Crystal	Space group	Functional	Density [g/cm³]
U(PO4)Cl	Cmcm	r2SCAN+U	5.62